Simulation summary

Be₂SrPAs (I4mm, #107) by TM => volume of the conventional unit cell (Z = 2) 172.1 Å³, volume per atom 17.21 Å³
YAu3O6 (Pmmn) by r²SCAN+rVV10 => cell volume V (Z = 2) 277.8 Å³
cubic NiP2 (Pa-3) by PBEsol => unit cell volume 157.2 Å³, number of formula units Z 4
fcc Au by vdW-DF2 => unit cell volume (4 atoms) 82.81 Å³, volume per atom 20.70 Å³
LaB₂ (P6/mmm, #191) by HSE06 => unit cell volume (Z = 1) 41.16 Å³, volume per atom 13.72 Å³
PuCs₂Br₅Cl (Cm, #8) by PET-OMat-S (machine-learned potential) => unit cell volume 723.6 Å³, number of atoms in the cell 18, volume per atom 40.20 Å³
SrBaLi₂H₆ (Fm-3m, #225) by r2SCAN => cell volume 476.0 Å³, number of formula units Z 4
ordered In₀.₅Ga₀.₅Se₀.₅S₀.₅ (P-3m1, #164) by HSE06 => volume of the unit cell 226.3 Å³, number of atoms in the cell 8